r2SCAN, with faces that a learned potential relaxed and DFT didn't run on Co8Pt [I4/mmm] finished: 5 nm particle formation energy from slabs optimized with a machine learning potential rather than DFT = 0.211 eV per atom
r2SCAN+rVV10, with faces that a learned potential relaxed and DFT didn't run on cubic HgZn3S4 [P-43m, No. 215] finished: 5 nm particle formation energy from slabs optimized with a machine learning potential rather than DFT = -0.665 eV per atom
r2SCAN+rVV10, with faces that a learned potential relaxed and DFT didn't run on orthorhombic CsCuTiTe3 [Cmcm, No. 63] finished: 5 nm particle formation energy from slabs optimized with a machine learning potential rather than DFT = -0.727 eV per atom